DFT results

1. AgLaCaTe₃ (No. 11), self-trapped electron polaron: r2SCAN+rVV10 (remark: no self-trapped carrier was found) energy gain of the trapped state over the delocalized state 0.00 eV
2. PtTeSe₄ (No. 12), self-trapped electron polaron: r2SCAN+rVV10 (remark: no self-trapped carrier was found) energy gain of the trapped state over the delocalized state 0.00 eV
3. PdSeO3 (P21/m), self-trapped electron: r2SCAN+rVV10 energy gain of the trapped state over the delocalized state 0.21 eV, trap level below the conduction band edge 0.74 eV, distortion energy E_dist 0.53 eV, hopping energy barrier E_hop 0.15 eV
4. orthorhombic SiAs2 (Pbam), self-trapped hole: r2SCAN+rVV10 (remark: no self-trapped carrier was found) energy gain of the trapped state over the delocalized state 0.00 eV
5. VMgCuO₄ (No. 63), hole trapped by its own lattice distortion: r²SCAN energy gain of the trapped state over the delocalized state 0.19 eV, Et − Ev 0.49 eV, distortion energy E_dist 0.30 eV
6. In₂Se₃ (No. 44), hole trapped by its own lattice distortion: r2SCAN+rVV10 energy gain of the trapped state over the delocalized state 0.03 eV, Et − Ev 0.45 eV, distortion energy E_dist 0.42 eV
7. CuLaTeS (No. 14), hole trapped by its own lattice distortion: r²SCAN (remark: no self-trapped carrier was found) energy gain of the trapped state over the delocalized state 0.00 eV
8. tetragonal VLaO₄ (No. 141), self-trapped electron polaron: r²SCAN energy gain of the trapped state over the delocalized state 0.42 eV, trap level below the conduction band edge 1.37 eV, distortion energy E_dist 0.95 eV, hopping energy barrier E_hop 0.25 eV
9. NdPS (Pnma), self-trapped electron: r²SCAN (remark: no self-trapped carrier was found) energy gain of the trapped state over the delocalized state 0.00 eV